Calculated properties

HSE gives monoclinic Ca4Al2Si2O11 (Cc) (temperature: 300) a κ_L along c at 300 K (HSE06, phonon BTE) of 2.07 W/m·K.
HSE predicts that rhombohedral BeB2O4 (R-3) (temperature: 300) has a κ_L along c at 300 K (HSE06, phonon BTE) of 132.98 W/m·K.
HSE predicts that triclinic LuMoO4 (P-1) (temperature: 300, grain: 20) has a κ_L along c at 300 K (HSE06, phonon BTE) of 5.86 W/m·K.
HSE gives Na2InHf2O2N3 (R-3m) (temperature: 300) a κ_L along c at 300 K (HSE06, phonon BTE) of 2.75 W/m·K.